Computed values

Crystal & Symmetry & Method & Remark & Result \\
\hline
NaGdMnTiO$_6$ & Pc, #7 & r2SCAN & - & total magnetic moment 0.00 μB/formula unit \\
terbium iron garnet (Tb$_3$Fe$_5$O$_{12}$) & - & rVV10 & 4f moments left out & net moment per formula unit 5.0 μB \\
mercury zinc arsenide HgZnAs$_4$ & C2, #5 & r2SCAN & - & net moment per formula unit 0.00 μB \\
barium gallium antimonide BaGaSb & Cmcm, #63 & PBE & - & total magnetic moment per formula unit 0.00 μB \\
potassium vanadium tungsten oxide KVW$_3$O$_{12}$ & P1, #1 & r2SCAN & - & total magnetic moment per formula unit 0.00 μB \\
cadmium iron fluoride CdFe$_2$F$_6$ & C2/m, #12 & r2SCAN+U & the magnetic order is undecided & total magnetic moment per formula unit 0.00 μB \\
rubidium tin bromide (RbSnBr$_3$) & Imma, #74 & r2SCAN+rVV10 & - & net magnetic moment 0.00 μB per formula unit \\
GdAg3Br6 & C2 & r2SCAN+rVV10 & the magnetic order is undecided & total magnetic moment 7.0 μB per formula unit \\